formula; space group; system; functional; result
VPbO3Cl; Pnma; electron transport; HSE06 + spin-orbit coupling; "900 K Seebeck coefficient when doped to 1e+18 carriers per cubic centimeter -753 uV/K; 900 K Seebeck coefficient when doped to 1e+19 carriers per cubic centimeter -554 uV/K; 900 K Seebeck coefficient when doped to 1e+20 carriers per cubic centimeter -356 uV/K; 900 K Seebeck coefficient when doped to 1e+21 carriers per cubic centimeter -155 uV/K"
NiTl3K3F8; R-3m; -; r²SCAN+U; θCW -0.35 K
Ta2CrRh9; P-3m1; -; PET-OMat-S (machine-learned potential); "Hill-averaged shear modulus GH 147.6 GPa; VRH Young's modulus 367.2 GPa; elastic modulus C11 460.0 GPa; elastic modulus C12 140.5 GPa; elastic modulus C13 116.2 GPa; elastic modulus C33 481.8 GPa"
K(H2SeO3)(HSeO3); P21/c; -; r²SCAN+rVV10; bulk modulus B0 22 GPa
TaO2; P2_1/c; -; DFT-r2SCAN; shortest distance between tantalum and a neighbouring atom 1.948 angstrom
GaAg2BSe4; I-4; Si incorporated on the Ga sublattice (Si_Ga); DD-RSH-CAM; "transition level ε(+/-) measured from the VBM 1.99 eV; transition level ε(+/-) measured down from the CBM 0.30 eV"
ZrHfN; P3m1; -; DFT-r2SCAN; "ε2 at 0.5 eV excluding the intraband (Drude) term 13; ε2 at 0.75 eV excluding the intraband (Drude) term 23; ε2 at 1 eV excluding the intraband (Drude) term 22; ε2 at 1.25 eV excluding the intraband (Drude) term 20; ε2 at 1.5 eV excluding the intraband (Drude) term 14; ε2 at 2 eV excluding the intraband (Drude) term 17"
PtNi2Fe; I-4m2; -; DFT-r2SCAN; "ε2 at 0.5 eV excluding the intraband (Drude) term 68; ε2 at 0.75 eV excluding the intraband (Drude) term 34; ε2 at 1 eV excluding the intraband (Drude) term 25; ε2 at 1.25 eV excluding the intraband (Drude) term 32; ε2 at 1.5 eV excluding the intraband (Drude) term 38; ε2 at 2 eV excluding the intraband (Drude) term 34"